Computed values

## Sc4MnSe7 [No. 8]
DFT (r2SCAN) results
ρ: 4.95 g/cm^3
formation energy with respect to competing phases: 89 meV per atom
cohesion energy: 4.80 eV per atom

## BCN [No. 9]
DFT (r2SCAN) results
ρ: 2.19 g/cm^3
formation energy with respect to competing phases: 90 meV per atom
cohesion energy: 7.03 eV per atom
measured: BCN (hexagonal): density 2.237 g/cm³ (powder, X-ray density, sample 2 of 3, X-ray diffraction)

## amorphous As0.22Sb0.34Se0.44
r2SCAN+rVV10 results
remark: a learned potential made the glass
mass density: 5.158 g/cm^3
modulus of elasticity: 20.595 GPa
mean coordination: 2.653
average bond distance: 2.618 angstrom
energy of formation: -0.078 eV per atom

## BeGeAs2 [I-42d]
DFT (r2SCAN) results
ρ: 4.85 g/cm^3
formation energy with respect to competing phases: -65 meV per atom
cohesion energy: 3.59 eV per atom

## Ag3PtSbTe4 [P21/c]
r2SCAN+rVV10 results
ρ: 8.44 g/cm^3
formation energy with respect to competing phases: 41 meV per atom
cohesion energy: 3.33 eV per atom
DOS at the Fermi level: 0.26 per eV per atom

## MnNiO2F2 [No. 13]
r2SCAN+U results
ρ: 5.03 g/cm^3
formation energy with respect to competing phases: 42 meV per atom

## In9RbAs8Te2 [No. 131]
r2SCAN+rVV10 results
ρ: 5.48 g/cm^3
formation energy with respect to competing phases: 11 meV per atom
cohesion energy: 3.16 eV per atom

## GaScO3 [No. 185]
DFT (r2SCAN) results
ρ: 4.97 g/cm^3
formation energy with respect to competing phases: -1 meV per atom
cohesion energy: 6.05 eV per atom

## Zr2Sc4YCsN8 [No. 194]
DFT (r2SCAN) results
ρ: 5.41 g/cm^3
formation energy with respect to competing phases: 51 meV per atom
cohesion energy: 6.25 eV per atom

## amorphous Sn0.78Al0.22O1.89
r2SCAN+rVV10 results
remark: a learned potential made the glass
mass density: 5.98 g/cm^3

## AlZnNaN2 [No. 14]
DFT (r2SCAN) results
ρ: 4.03 g/cm^3
cohesion energy: 3.87 eV per atom

## AlZnBa6 [No. 139]
DFT (r2SCAN) results
ρ: 3.79 g/cm^3

## Ag2Mg5Sb4 [No. 121]
DFT (r2SCAN) results
ρ: 4.64 g/cm^3
formation energy with respect to competing phases: 26 meV per atom
cohesion energy: 2.59 eV per atom

## Ga3Ti5Mg [No. 193]
DFT (r2SCAN) results
ρ: 5.38 g/cm^3
formation energy with respect to competing phases: 46 meV per atom
cohesion energy: 4.14 eV per atom
DOS at the Fermi level: 0.74 per eV per atom

## rubidium metasilicate (Rb2SiO3) [No. 63]
DFT (r2SCAN) results
ρ: 3.72 g/cm^3
formation energy with respect to competing phases: 29 meV per atom
cohesion energy: 4.90 eV per atom

## FeCo6Pt3 [C2/m]
DFT (r2SCAN) results
ρ: 13.26 g/cm^3
formation energy with respect to competing phases: 89 meV per atom
cohesion energy: 5.09 eV per atom
DOS at the Fermi level: 0.86 per eV per atom

## SnHf2O6 [No. 60]
DFT (r2SCAN) results
ρ: 8.69 g/cm^3
formation energy with respect to competing phases: 28 meV per atom
cohesion energy: 6.80 eV per atom

## Fe3Ti3N [No. 227]
DFT (r2SCAN) results
ρ: 6.26 g/cm^3
formation energy with respect to competing phases: 7 meV per atom
cohesion energy: 5.42 eV per atom
DOS at the Fermi level: 0.47 per eV per atom

## SnAl2ZnN4 [No. 121]
DFT (r2SCAN) results
ρ: 5.16 g/cm^3
formation energy with respect to competing phases: 33 meV per atom
cohesion energy: 4.71 eV per atom

## Fe3Pt3Cu2 [Immm]
DFT (r2SCAN) results
ρ: 13.7 g/cm^3

## ScAuO [No. 2]
DFT (r2SCAN) results
ρ: 9.61 g/cm^3
formation energy with respect to competing phases: 116 meV per atom
cohesion energy: 5.77 eV per atom
DOS at the Fermi level: 0.19 per eV per atom

## GaSiS [No. 166]
r2SCAN+rVV10 results
ρ: 3.37 g/cm^3
formation energy with respect to competing phases: 27 meV per atom
cohesion energy: 4.13 eV per atom

## Co2Ti2GeTe [No. 115]
DFT (r2SCAN) results
ρ: 7.32 g/cm^3
formation energy with respect to competing phases: 21 meV per atom
cohesion energy: 4.77 eV per atom

## MoMnF6 [No. 194]
DFT (r2SCAN) results
ρ: 4.032 g/cm^3
average nearest-neighbor distance ⟨dNN⟩: 2.042 angstrom
lattice parameter a: 4.975 angstrom
c: 10.18 angstrom
⟨dNN⟩ (Mn site, 12-fold coordination): 2.794 angstrom

## Mg4HgO5 [C2/m]
DFT (r2SCAN) results
ρ: 6.02 g/cm^3
formation energy with respect to competing phases: 128 meV per atom
cohesion energy: 4.48 eV per atom

## B3 beryllium selenide, biaxial ε∥ = -0.8%, (110) plane
DFT (r2SCAN) results
ρ: 4.288 g/cm^3
average nearest-neighbor distance ⟨dNN⟩: 2.223 angstrom
distance from selenium to the closest atom in its first coordination shell: 2.223 angstrom
longest Se–X distance (X = first-shell neighbor): 2.233 angstrom
strain along the (110) plane normal: 0.384 %
measured: unstrained BeSe (sphalerite, F-43m): density 4.315 g/cm³

## AgAuZnGeTe4 [I-4]
DFT (r2SCAN) results
ρ: 6.546 g/cm^3
average nearest-neighbor distance ⟨dNN⟩: 2.668 angstrom
lattice parameter a: 6.308 angstrom
c: 12.15 angstrom
⟨dNN⟩ (Zn site, 4-fold coordination): 2.650 angstrom

## amorphous Ga0.13Si0.16Te0.561Se0.149
a learned potential results
mass density: 4.610 g/cm^3
atomic number density ρ0: 28.646 atoms/nm³
mean coordination number ⟨r⟩: 2.680

## amorphous Si0.61Al0.3Ge0.09O1.85
r2SCAN+rVV10 results
remark: a learned potential made the glass
mass density: 2.542 g/cm^3
modulus of elasticity: 76.336 GPa
average cation CN: 4.087
average bond distance: 1.676 angstrom
energy of formation: -2.876 eV per atom

## 6H-silicon carbide
DFT (r2SCAN) results
ρ: 3.22 g/cm^3
formation energy with respect to competing phases: -300 meV per atom
cohesion energy: 6.44 eV per atom
measured: density 3.2 g/cm³ (α (6H)), cohesive energy 6.34 eV per atom (6H)

## Mg2PdAg [P4/mmm]
DFT (r2SCAN) results
ρ: 6.483 g/cm^3
average nearest-neighbor distance ⟨dNN⟩: 2.767 angstrom
lattice parameter a: 3.207 angstrom
c: 6.546 angstrom
⟨dNN⟩ (Pd site, 12-fold coordination): 2.893 angstrom

## Bi16Ti15VO56 [P-1]
DFT (r2SCAN) results
ρ: 7.41 g/cm^3
formation energy with respect to competing phases: 43 meV per atom
cohesion energy: 5.44 eV per atom